Simulation summary

Calculations on K2LaNb6Cl18 in No. 148 with r2SCAN yield a mean Bader charge (K) of 0.91 e, a mean Bader charge (La) of 2.15 e, a mean Bader charge (Nb) of 1.33 e and a mean Bader charge (Cl) of -0.66 e. Calculations on Ba3Zn2Al4 in No. 12 with r2SCAN yield a mean Bader charge (Ba) of 1.14 e, a mean Bader charge (Zn) of -1.15 e and a mean Bader charge (Al) of -0.28 e. With r²SCAN+U, we obtain for Ca2CoVO6 in P21/m a mean Bader charge (Ca) of 1.61 e, a mean Bader charge (Co) of 1.74 e, a mean Bader charge (V) of 2.38 e and a mean Bader charge (O) of -1.22 e. With r²SCAN+rVV10, we obtain for Mg2In2S5 in No. 160 a mean Bader charge (Mg) of 1.68 e, a mean Bader charge (In) of 1.42 e and a mean Bader charge (S) of -1.24 e. With r²SCAN+rVV10, we obtain for CdGaBrCl4 in No. 12 a mean Bader charge (Cd) of 1.11 e, a mean Bader charge (Ga) of 1.64 e, a mean Bader charge (Br) of -0.47 e and a mean Bader charge (Cl) of -0.57 e. With r2SCAN, we obtain for Mn3P in No. 82 a mean Bader charge (Mn) of 0.45 e and a mean Bader charge (P) of -1.35 e. With r2SCAN, we obtain for La2NiPt4As3 in No. 115 a mean Bader charge (La) of 1.66 e, a mean Bader charge (Ni) of 0.11 e, a mean Bader charge (Pt) of -0.79 e and a mean Bader charge (As) of -0.09 e. With r2SCAN, we obtain for PdSbAs in P213 a mean Bader charge (Pd) of -0.34 e, a mean Bader charge (Sb) of 0.50 e and a mean Bader charge (As) of -0.16 e. Calculations on Cs2Cd3Cl8 in No. 12 with r²SCAN+rVV10 yield a mean Bader charge (Cs) of 0.88 e, a mean Bader charge (Cd) of 1.23 e and a mean Bader charge (Cl) of -0.68 e. With r²SCAN+rVV10, we obtain for Y6OsCl10 in No. 2 a mean Bader charge (Y) of 1.83 e, a mean Bader charge (Os) of -2.99 e and a mean Bader charge (Cl) of -0.80 e. Calculations on V2MoO6 in P42/mnm with r²SCAN+U yield a mean Bader charge (V) of 2.17 e, a mean Bader charge (Mo) of 2.58 e and a mean Bader charge (O) of -1.15 e. Calculations on Fr2TaBr6 in Fm-3m with r²SCAN+rVV10 yield a mean Bader charge (Fr) of 0.86 e, a mean Bader charge (Ta) of 2.06 e and a mean Bader charge (Br) of -0.63 e.